Within DFT-r2SCAN, Mg8Pd (I4/mmm) is found to have a volume-normalised absorption cross-section of a small spherical particle in water over 400–700 nm of 7.7 μm²/μm³ and a volume-normalised absorption cross-section of a small spherical particle in water over 700–1350 nm of 2.1 μm²/μm³.
Within DFT-r2SCAN, InZrS₂ (P3̄m1) is found to have a volume-normalised absorption cross-section of a small spherical particle in water over 400–700 nm of 15 μm²/μm³ and a volume-normalised absorption cross-section of a small spherical particle in water over 700–1350 nm of 13 μm²/μm³.
Within DFT-r2SCAN, Sc8AsP3Te4 (R-3m) is found to have a volume-normalised absorption cross-section of a small spherical particle in water over 400–700 nm of 12 μm²/μm³ and a volume-normalised absorption cross-section of a small spherical particle in water over 700–1350 nm of 9.4 μm²/μm³.
Within DFT-r2SCAN, MgPt₄CuGa₂ (R3̄m) is found to have a volume-normalised absorption cross-section of a small spherical particle in water over 400–700 nm of 23 μm²/μm³ and a volume-normalised absorption cross-section of a small spherical particle in water over 700–1350 nm of 5.4 μm²/μm³.